When NbReSTe3 (P3m1) is calculated with r²SCAN+rVV10, the cell volume V is 145.9 Å³ and the number of formula units Z is 1.

We ran DFT-r2SCAN on hexagonal Au₃Ag₃La₂Ca (P-62m, #189) and found that its conventional cell volume is 217.2 Å³ and its number of formula units Z is 1.

When trigonal KRbSSe (P3m1, #156) is calculated with DFT-HSE06, the volume of the unit cell (4 atoms) is 141.8 Å³ and the volume per atom is 35.45 Å³.

We ran DFT-HSE06 on tetragonal Ir₂FeCr₅N₂ (I4/mmm, #139) (remark: doubtful) and found that its volume of the conventional unit cell (Z = 2) is 260.0 Å³.

We ran BLYP on Ni2AuGe (Fm-3m) and found that its unit cell volume (Z = 4) is 235.0 Å³.

We ran DFT-r2SCAN on Hf4N2AsTe (P-6m2) and found that its unit cell volume (8 atoms) is 129.0 Å³ and its volume per atom is 16.13 Å³.

We ran r²SCAN+U+rVV10 on tetragonal MnRb₂Cl₄ (I4/mmm, #139) and found that its cell volume is 404.9 Å³ and its number of atoms in the cell is 14.

We ran DFT-r2SCAN on tetragonal Ge (I4₁/amd, #141) and found that its unit cell volume is 91.38 Å³ and its number of atoms in the cell is 4.

When trigonal Y₂CaTe₄ (P-3m1, #164) is calculated with r²SCAN+rVV10, the unit cell volume is 248.2 Å³ and the number of formula units Z is 1.

We ran DFT-PBE on CdS (Cmc21) and found that its unit-cell volume (Z = 4) is 210.6 Å³.

When rhombohedral Sn₄SSe₂Te (R3m, #160) is calculated with SOGGA11, the volume of the unit cell (hexagonal axes, 24 atoms) is 627.1 Å³ and the volume per atom is 26.13 Å³.

We ran DFT-r2SCAN on hexagonal BiSnSc₄N₂ (P-6m2, #187) and found that its conventional cell volume is 138.6 Å³ and its number of formula units Z is 1.

When orthorhombic AuKNaP (Ama2, #40) is calculated with DFT (LDA), the conventional cell volume is 372.0 Å³, the number of atoms in the cell is 16 and the volume per atom is 23.25 Å³.

We ran PET-OMat-S (machine-learned potential) on tetragonal Au₄NiMg₂ (I4/mmm, #139) and found that its unit cell volume (14 atoms) is 249.6 Å³ and its volume per atom is 17.83 Å³.

We ran optB86b-vdW on trigonal Mo₃VZr₂N₆ (P312, #149) and found that its unit cell volume (Z = 1) is 125.7 Å³.

We ran mBEEF on hexagonal In₂Mg₃Ba₃Ge (P-62m, #189) and found that its cell volume V is 298.0 Å³ and its number of atoms in the cell is 9.

When orthorhombic Zn₃SSe₂ (Immm, #71) is calculated with DFT-PBEsol, the unit cell volume is 210.3 Å³ and the number of formula units Z is 2.

We ran DFT-r2SCAN on perovskite NiLiH₃ and found that its unit cell volume (Z = 1) is 33.25 Å³.

We ran DFT-PBEsol on monoclinic Ti₂Sc₂O₇ (C2/m, #12) and found that its cell volume V (Z = 2) is 284.9 Å³.

We ran DFT-r2SCAN on orthorhombic Ru₃V₃Nb₂ (Cmmm, #65) and found that its unit cell volume (Z = 2) is 232.3 Å³ and its volume per atom is 14.52 Å³.

When rhombohedral CuTePSe (R3m, #160) is calculated with PET-MAD-S 1.6 (machine-learned potential), the unit cell volume (hexagonal axes) is 292.0 Å³ and the number of atoms in the cell is 12.

When monoclinic Li₄H₃O₃Br (P2₁/m, #11) is calculated with DFT-PBE, the unit cell volume is 272.2 Å³, the number of formula units Z is 2 and the volume per atom is 12.37 Å³.

We ran rev-vdW-DF2 on rhombohedral Al₂Cu₅Ag (R-3m, #166) and found that its volume of the unit cell (hexagonal axes, Z = 3) is 319.8 Å³.

We ran r²SCAN+U on tetragonal TiCoAs₂O₆ (I-42d, #122) and found that its unit cell volume is 1169 Å³ and its number of atoms in the cell is 80.